Calculated properties

MACE-MPA-0 (machine-learned potential) predicts that SnGe4Si4C3 (Cm) (remark: doubtful: it relaxed to a cell whose proportions differ from the given one's by over 8%) has a cell volume (Z = 2) of 399.5 Å³.
r²SCAN predicts that the La-Pt-Be compound LaPtBe (I4₁md) has a unit cell volume of 245.8 Å³, a number of formula units Z of 4 and a volume per atom of 20.48 Å³.
PBEsol predicts that Sn₂CGe (Pmm2) has a volume of the unit cell of 84.73 Å³, a number of atoms in the cell of 4 and a volume per atom of 21.18 Å³.
PBEsol gives BaCuAl3 (I4mm) a cell volume V of 212.9 Å³ and a number of atoms in the cell of 10.
PBEsol+U predicts that Zn₃Be₂Se₄Te (R3m) has a unit cell volume (hexagonal axes, 30 atoms) of 623.7 Å³.
r²SCAN predicts that C40 NbSi₂ has a cell volume (9 atoms) of 131.0 Å³ and a volume per atom of 14.56 Å³.
HSE06+D3 predicts that TiAl3-type Pt₃V has a volume of the unit cell of 113.4 Å³ and a number of formula units Z of 2.
PET-MAD-S 1.6 (machine-learned potential) gives the Ba-Ag-La compound BaAg₄La (F4̄3m) a unit cell volume (Z = 4) of 580.7 Å³.